Simulation summary

crystal	functional	remark	refractive index at 1550 nm
melt-quenched amorphous Se-Sb-Ga (38 at.% Sb and 12 at.% Ga, balance Se)	r²SCAN with HSE06's shift	a learned potential made the glass	3.521
melt-quenched amorphous Te-Ge (45 at.% Ge, balance Te)	r²SCAN with HSE06's shift	a learned potential made the glass	4.724
amorphous Ge22Te63Se15	r²SCAN with HSE06's shift	a learned potential made the glass	4.125
melt-quenched amorphous Te-Se-Si (35 at.% Se and 25 at.% Si, balance Te)	r²SCAN with HSE06's shift	a learned potential made the glass	2.616
amorphous As31Sb22Ge12Te35	r²SCAN with HSE06's shift	a learned potential made the glass	4.897